Computed values

r2SCAN meta-GGA run on Hf4PtAl [I422] finished: permittivity at 633 nm (ε1) = -8.7, permittivity at 633 nm (ε2) = 18